Calculations on Bi3IrO7 (Cmcm) with r2SCAN yield a total magnetic moment of 0.8 μB per formula unit.

With r2SCAN, we obtain for FePd2Pt6 (P42/mnm) a total magnetic moment per formula unit of 5.84 μB.

With r2SCAN, we obtain for Ti7Nb3 (Immm) a total spin moment of 0.58 μB per formula unit.

With GAM, we obtain for MnCo5Ga2 (I4/mmm) a net magnetic moment of 10.01 μB/formula unit.

Calculations on spinel FeCr2O4 with BLYP yield a magnetic moment per formula unit of 2.00 μB.

Calculations on Li2TiS3 (P-1) with r2SCAN yield a magnetic moment per formula unit of 0.00 μB.

With r2SCAN, we obtain for Co2HfIn (P4/mmm) a total magnetic moment of 0.00 μB per formula unit.

Calculations on TiRe4OsN2 (P-3m1) with r2SCAN yield a magnetic moment of 0.00 μB/formula unit.

With r2SCAN+rVV10, we obtain for Pb2NbSe2 (R3m) a net moment of 0.00 μB/formula unit.

Calculations on Cu2AlInF8 (Immm) with BLYP yield a total magnetization per formula unit of 0.16 μB.

Calculations on Li3NiOF3 (P4/mmm) with HSE06 yield a total magnetization per formula unit of 0.00 μB.

With r2SCAN+rVV10, we obtain for MgCuZn (P63/mmc) a magnetic moment of 0.00 μB/formula unit.

With PBE, we obtain for Ba2ScInS5 (Cmc21) a net moment per formula unit of 0.00 μB.

Calculations on NbMoSi4 (P4/mmm) with r2SCAN+rVV10 yield a total magnetic moment of 0.00 μB per formula unit.

With r2SCAN, we obtain for Cu22Si7 (Fm-3m) a net magnetic moment of 0.00 μB per formula unit.

With PBEsol, we obtain for CoNi3Pt4 (P1) (remark: another spin order may be lower) a total spin moment per formula unit of 5.51 μB.

With r2SCAN, we obtain for Rh2Co (P-3m1) (remark: other calculations of this phase find no net moment) a magnetic moment per formula unit of 2.28 μB.

With r2SCAN, we obtain for CeB6 (Pm-3m) a total magnetic moment of 0.00 μB per formula unit.

Calculations on Na2OsCl6 (R-3) with PBEsol (remark: other calculations of this phase find no net moment) yield a net magnetic moment of 2.00 μB per formula unit.

With r2SCAN+rVV10, we obtain for Na3AsSe3 (P213) a net magnetic moment of 0.00 μB/formula unit.

Calculations on Ni2TiSn (Fm-3m) with r2SCANh yield a magnetic moment of 0.00 μB/formula unit.

With PBEsol, we obtain for Ce2O2S (P-3m1) (remark: doubtful: the smearing may have much effect on the result) a magnetic moment of 1.97 μB/formula unit.

Calculations on ScIr2Al (Fm-3m) with r2SCAN yield a total magnetic moment of 0.00 μB per formula unit.

With r2SCAN+rVV10, we obtain for NbTe2Br2 (C2/m) a magnetic moment per formula unit of 0.00 μB.